1. ScZr2Bi (Cmcm): DFT-r2SCAN bulk modulus 80 GPa
2. CaZn2F6 (P-31m): r²SCAN+rVV10 bulk modulus 87 GPa
3. VMnH4 (P4/mmm): DFT-r2SCAN bulk modulus 108 GPa
4. Cu3MnSe2S2 (C2): DFT-r2SCAN bulk modulus 72 GPa
5. Ba2MnTiO5 (Ima2): r²SCAN+U bulk modulus 87 GPa
6. TiMo15 (Pm-3m): DFT-HSE06 bulk modulus 279 GPa
7. Ca5PtAu4 (P4/mmm): DFT-r2SCAN bulk modulus 59 GPa
8. YPdCd (P-62m): PET-MAD-S 1.6 (machine-learned potential) bulk modulus 78 GPa
9. TiCu4Au (F-43m): DFT-r2SCAN bulk modulus 169 GPa
10. Fe3CoGa (Cm): DFT-r2SCAN bulk modulus 165 GPa
11. WRe2S2Se4 (Cm): rVV10 bulk modulus 50 GPa
12. AuInI4 (P21/m): r²SCAN+rVV10 bulk modulus 9 GPa